Compound	Symmetry	Functional	Remark	Bulk over shear modulus	Longitudinal sound speed [km/s]	Transverse sound speed [km/s]	Mean sound speed [km/s]	Debye temperature [K]	Minimum lattice thermal conductivity [W/(m K)]
Ag1 Cl6 Cs2 Y1	Fm-3m, no. 225	r2SCAN+rVV10	-	2.65	3.56	1.78	2.00	192	0.41
Ca1 Mg6 O8 V1	P4/mmm, no. 123	r2SCAN+U	-	1.33	9.17	5.62	6.20	855	2.4
BaP3	C2/m	r2SCAN	-	1.78	4.58	2.60	2.89	295	0.64
Ba1 Ca2 O1 Sb2 Sr1	I4mm, no. 107	r2SCAN+rVV10	-	1.49	4.35	2.59	2.87	278	0.56
Ca1 Cu4 Sn2	I4/mcm, no. 140	r2SCAN	metallic, and in good metals electrons carry most of the heat	2.73	4.35	2.16	2.42	276	0.71
La1 Ni2 Y1	Pmc21, no. 26	r2SCAN	metallic, and in good metals electrons carry most of the heat	3.76	3.74	1.66	1.87	201	0.51
MgPd2Cu2	C2/m	r2SCAN	metallic, and in good metals electrons carry most of the heat	3.22	4.67	2.19	2.46	305	0.87
Nb1 Pt4 Rh4	I4/mmm, no. 139	r2SCAN	metallic, and in good metals electrons carry most of the heat	2.06	5.30	2.88	3.21	390	1.0
C10H14MnN4O8	P-1, no. 2	r2SCAN+rVV10	-	2.30	4.15	2.18	2.43	347	1.1
Mo2TeSe3	P3m1	r2SCAN+rVV10	-	1.42	3.63	2.19	2.42	258	0.57
B1 N1 U1	Cmcm, no. 63	r2SCAN	metallic, and in good metals electrons carry most of the heat	1.31	5.61	3.45	3.81	496	1.3
Mg1 Pt1 Ti1 Zn1	F-43m, no. 216	r2SCAN	-	2.49	4.87	2.49	2.79	336	0.89
CaRe3(OH)3S4·3H2O	P-3, no. 147	r2SCAN+rVV10	-	2.54	3.62	1.84	2.06	268	0.78
Ca1 In2 O8 Si2	P21/c, no. 14	r2SCAN	-	2.42	5.60	2.89	3.23	395	1.1
Rh4 Sc3 Zr1	R-3m, no. 166	r2SCAN	metallic, and in good metals electrons carry most of the heat	5.77	4.92	1.85	2.10	243	0.73
Zr2Pd3Au3	R32	r2SCAN	metallic, and in good metals electrons carry most of the heat	5.75	4.01	1.51	1.71	196	0.58
Ga1 Mn3	Fm-3m, no. 225	r2SCAN	metallic, and in good metals electrons carry most of the heat	2.23	4.72	2.50	2.79	340	0.90
NbPtB	Cmcm	r2SCAN	metallic, and in good metals electrons carry most of the heat	2.04	5.88	3.20	3.57	457	1.3
Bi5 Pd2 Sr5	C2/m, no. 12	r2SCAN+rVV10	metallic, and in good metals electrons carry most of the heat	1.91	3.14	1.74	1.94	183	0.37
SrC2O4·H2O	P-1, no. 2	r2SCAN	-	2.37	4.45	2.31	2.59	334	0.95
Sr2SiO3Cl2	I4/m	r2SCAN	-	2.43	5.21	2.69	3.01	337	0.84
Ag3 Mn1 S4	I-42m, no. 121	r2SCAN	metallic, and in good metals electrons carry most of the heat	6.89	3.89	1.36	1.54	165	0.47
Ag1 In1 Y2	P4/mmm, no. 123	r2SCAN	metallic, and in good metals electrons carry most of the heat	2.10	4.08	2.20	2.46	250	0.55
Fe3Se4 (triiron tetraselenide)	C2/m, no. 12	r2SCAN	metallic, and in good metals electrons carry most of the heat	1.82	2.95	1.66	1.85	201	0.46
C25H34O3	P1, no. 1	r2SCAN+rVV10	-	1.98	3.87	2.13	2.37	350	1.1
S4 Sr1 Tm2	Pnma, no. 62	r2SCAN	-	1.82	4.66	2.62	2.92	302	0.67
Bi1 Ga1 Pt6	P4/mmm, no. 123	r2SCAN	metallic, and in good metals electrons carry most of the heat	4.89	3.74	1.50	1.70	199	0.58
CrRuAs	P-62m	r2SCAN	metallic, and in good metals electrons carry most of the heat	2.06	5.81	3.15	3.52	428	1.1
In1 Pd7	I4/mmm, no. 139	r2SCAN	metallic, and in good metals electrons carry most of the heat	4.25	4.43	1.88	2.12	254	0.73
O8 Si1 Sn6	F-43m, no. 216	r2SCAN	-	1.94	3.71	2.05	2.29	257	0.62
S1 Sn1 Zr3	Pnma, no. 62	r2SCAN	metallic, and in good metals electrons carry most of the heat	2.01	5.49	3.00	3.35	363	0.85
Ti3Mo2Co	P4/mmm	r2SCAN	metallic, and in good metals electrons carry most of the heat	4.76	5.47	2.22	2.51	304	0.91